DFT results

Compound & Space group & Theory & Result \\
\hline
Ta2NbWRu2 & Cmmm & optB86b-vdW & cell volume (12 atoms) 192.9 Å³ \\
Ti$_{5}$Ru$_{4}$Al & P4/mmm, #123 & MACE-MPA-0 (machine-learned potential) & volume of the conventional unit cell (10 atoms) 148.6 Å³; volume per atom 14.86 Å³ \\
AlSiTe & R-3m & r2SCAN+rVV10 & volume of the unit cell (hexagonal axes) 488.7 Å³; number of atoms in the cell 18; volume per atom 27.15 Å³ \\
In3HfRh8 & P3m1 & r2SCAN+SOC & unit cell volume 195.0 Å³; number of atoms in the cell 12 \\
LaB$_{12}$Pb & P4/mmm, #123 & PET-MAD-S 1.6 (machine-learned potential) & volume of the unit cell (Z = 1) 146.2 Å³; volume per atom 10.44 Å³ \\
CuIr & P-6m2, #187 & vdW-DF-cx & cell volume V 26.35 Å³; number of atoms in the cell 2 \\
Ba$_{6}$GeO$_{8}$ & Fm-3m, #225 & rigid-ion Morse (force field) & volume of the conventional unit cell 1213 Å³; number of formula units Z 4 \\
InAl$_{2}$Sb$_{3}$ & P3m1, #156 & LDA & unit cell volume 137.7 Å³; number of formula units Z 1 \\